Calculated properties

Compound & Symmetry & System & Theory & Remark & Result \\
\hline
LaBiO$_{2}$Te & I4mm & - & r²SCAN + SOC & The undoped crystal's own electrons and holes change the coefficient by 10 μV/K or more up to 10¹⁸ per cm³ at 600 K and up to 10¹⁹ at 900 K, and the second set's often at heavier doping and lower temperature too. Those values hang on the gap, and on giving electrons and holes the same relaxation time. r2SCAN usually makes a gap too narrow. HSE06 gives these bands a gap of 1.01 eV & undoped conductivity over relaxation time (a, 600 K) 0.0081 ×10¹⁸ per Ω m s; undoped conductivity over relaxation time (a, 900 K) 0.18 ×10¹⁸ per Ω m s; undoped conductivity over relaxation time (c, 600 K) 0.0015 ×10¹⁸ per Ω m s; undoped conductivity over relaxation time (c, 900 K) 0.043 ×10¹⁸ per Ω m s \\
L13 Pt$_{3}$Cu & - & - & DFT-r2SCAN & - & resistivity times mean free path along worst axis 7.41 ×10⁻¹⁶ Ω m² \\
Ba$_{2}$Fe$_{2}$O$_{5}$ (dibarium ferrite) & Ama2 & - & DFT-r2SCAN & - & largest altermagnetic splitting 0.14 eV; mean altermagnetic splitting 0.021 eV; lead of the best altermagnetic order over the best other 47.0 meV per magnetic atom \\
Rb$_{5}$PuO$_{4}$ & P$\bar{1}$ & - & r²SCAN+rVV10 & - & net moment 0.00 μB per atom \\
Ca$_{2}$InGaN$_{2}$ & P4mm & - & DFT-HSE06 & - & density of states within about 0.2 eV of the Fermi level 0.109 states/eV per atom \\
YMnGe & Pnma & - & DFT-r2SCAN & - & shear modulus 61.2 GPa; Young's modulus 147 GPa; Poisson ratio 0.20; density 5.99 g/cm³; hydrostatic bulk modulus 81.5 GPa; universal anisotropy index 0.24 \\
trirutile Cr$_{2}$WO$_{6}$ & - & - & DFT-HSE06 & - & energy of formation -2.25 eV per atom \\
Zn$_{4}$V$_{2}$O$_{9}$ & P2$_{1}$ & F atom occupying an O lattice site, 2a (0.01, 0.18, 0.08) & r²SCAN with HSE06 band edges & - & zero phonon line (hole capture at charge 0) 2.92 eV; mean phonon energy (hole capture at charge 0) 73 meV \\
Sr3SSe2 & P-3m1 & - & PET-MAD-S 1.6 (machine-learned potential) & - & elastic constant C44 38.34 GPa; Poisson's ratio (Hill average) 0.227; longitudinal speed of sound in a polycrystal 4.601 km/s; transverse speed of sound in a polycrystal 2.735 km/s; elastic Debye temperature 291.1 K \\
Zr$_{3}$NbSb & C2/m & - & DFT-r2SCAN & - & electrons per atom (filled shells, Zr 4d) 3.1; band centre from the Fermi level (filled shells, Zr 4d) -1.66 eV; electrons per atom (filled shells, Nb 4d) 4.3; band centre from the Fermi level (filled shells, Nb 4d) -1.44 eV; electrons per atom (filled shells, Sb 5s) 1.5; band centre from the Fermi level (filled shells, Sb 5s) -10.35 eV \\
GaAlB$_{2}$N$_{4}$ & Amm2 & biaxially strained by +1.6% in the (001) plane, cell otherwise fixed & HSE06+BSE & - & refractive index at 589 nm with excitons 2.305 \\
EuHgPb & P6$_{3}$mc & - & DFT-r2SCAN & - & largest spin moment within a sphere 6.92 μB; best other order less best altermagnet -16 meV per magnetic atom \\
NbRh$_{6}$Sn & P4/mmm & - & DFT-r2SCAN & - & nearest neighbours (Nb–Rh) 2.71 Å; nearest neighbours (Rh–Rh) 2.71 Å; nearest neighbours (Rh–Sn) 2.76 Å \\
BaAl$_{2}$Se$_{4}$(010) surface & Cccm & outermost layer half a plane of Ba, subsurface Se, from the bulk band edges & DFT-HSE06 & - & surface ionization energy 4.67 eV \\
LaSbO4 & P21/c & interstitial Sb, in the growth that favours it most & r²SCAN with HSE06 band edges & further charges may be stable & formation energy with Fermi level at valence band top (charge +5) -8.81 eV; formation energy with Fermi level at valence band top (charge +4) -6.59 eV; formation energy with Fermi level at valence band top (charge +3) -5.23 eV; formation energy with Fermi level at valence band top (charge +2) -1.60 eV; formation energy with Fermi level at valence band top (charge +1) 2.06 eV \\
BiSbNb$_{2}$O$_{8}$ & Cm & superlattice with a 2 + 2 repeat & DFT-r2SCAN & - & density 6.434 g/cm³; mean distance to the nearest neighbour 1.995 Å; lattice constant a 15.13 Å; lattice constant b 3.896 Å; lattice constant c 11.29 Å; β of the conventional cell 90.09 ° \\